Compound	Symmetry	Theory	Result
RbLi6(BO3)2F	Pnma, no. 62	DFT-HSE06	calculated smallest direct gap 6.35 eV; calculated band gap including spin-orbit coupling 6.22 eV
ScHfRu2 (110)	Fm-3m, no. 225	DFT-r2SCAN	γ_surf 2.4 J/m^2